Simulation summary

CsNiPaSe3 (P21/m) | r2SCAN+rVV10 | band centre from the Fermi level (filled shells, Pa 5f) -1.94 eV | electrons per atom (filled shells, Se 4p) 4.5 | band centre from the Fermi level (filled shells, Se 4p) -3.70 eV
Ba1 Pd1 S3 Zr1 (P2_1/m) | r²SCAN | band centre from the Fermi level (filled shells, S 3p) -3.71 eV